Computed values

WC predicts that BaMgRh2N2 in P4/mmm, #123 has a unit cell volume (Z = 1) of 107.1 Å³.
PET-MAD-S 1.6+D3(BJ) (machine-learned potential) predicts that BaSr3H6N2Se12 in P-6, #174 has a volume of the unit cell of 525.7 Å³, a number of formula units Z of 1 and a volume per atom of 21.90 Å³.
r2SCAN meta-GGA gives Sr5Sn3 in I4/mcm, #140 a unit-cell volume (32 atoms) of 1218 Å³.
r2SCAN meta-GGA gives ZnAuF3 in Pmmm a unit cell volume of 80.85 Å³ and a number of atoms in the cell of 5.
DFT-LDA gives fcc Cu a cell volume V of 43.43 Å³ and a number of atoms in the cell of 4.
DFT (PBEsol) gives K2LaReN4 in I-4 a unit cell volume (Z = 2) of 319.0 Å³ and a volume per atom of 19.93 Å³.
r2SCAN meta-GGA gives Ti3NbC2N2 in P4/mmm, #123 a unit cell volume of 81.04 Å³, a number of atoms in the cell of 8 and a volume per atom of 10.13 Å³.
r²SCAN+rVV10 predicts that Ba3MgTa2O9 in P-3m1, #164 has a conventional cell volume of 203.4 Å³ and a number of atoms in the cell of 15.